DFT results

| Compound | Space group | Case | Method | Remark | Highest phonon wavenumber at q = 0 (without LO–TO splitting) [cm^-1] |
|---|---|---|---|---|---|
| rhombohedral NiTe | R-3m, no. 166 | - | rVV10 | without LO-TO splitting | 228 |
| rhombohedral NiTiSi4 | R-3m, no. 166 | +1.5% strain along the [11-20] axis, no transverse cell relaxation | DFT-r2SCAN | without LO-TO splitting | 418 |
| AsSb3Se2Te4 | R3m | - | rVV10 | without LO-TO splitting | 181 |
| trigonal Mg2K2Si2O7 | P-31m, no. 162 | - | DFT-r2SCAN | without LO-TO splitting | 933 |
| tetragonal WCs2Cl4I2 | I4/mmm, no. 139 | - | PET-MAD-S 1.6 (machine-learned potential) | without LO-TO splitting | 314 |
| tetragonal AlNi4Nd2Si3 | P-4m2, no. 115 | - | PET-OMat-S (machine-learned potential) | without LO-TO splitting | 323 |
| SrCoWO6 | C2 | - | r2SCAN+U | has imaginary modes; without LO-TO splitting | 803 |
| SmZn3P3 | P63/mmc | - | DFT-r2SCAN | has imaginary modes; without LO-TO splitting | 349 |
| tetragonal NbRb2O3F | I4mm, no. 107 | - | DFT-r2SCAN | has imaginary modes; without LO-TO splitting | 794 |
| CrB-type YSi | - | -3% [010] uniaxial strain | DFT-r2SCAN | without LO-TO splitting | 356 |
| cubic In2Sc6O | Fm-3m, no. 225 | - | SevenNet-l3i5 (machine-learned potential) | without LO-TO splitting | 330 |
| hexagonal TiAs | P-6m2, no. 187 | - | MACE-MPA-0 (machine-learned potential) | without LO-TO splitting | 205 |